DFT results

With r2SCAN meta-GGA, we obtain for LaRh2Si (space group Cmcm) an elastic constant C11 of 203 GPa, an elastic constant C12 of 105 GPa, an elastic constant C13 of 106 GPa, an elastic constant C22 of 188 GPa, an elastic constant C23 of 117 GPa and an elastic constant C33 of 207 GPa.
With r2SCAN meta-GGA, we obtain for Ni6ScSi4 (space group P-6m2) an elastic constant C11 of 287 GPa, an elastic constant C12 of 155 GPa, an elastic constant C13 of 137 GPa, an elastic constant C33 of 300 GPa and an elastic constant C44 of 91.2 GPa.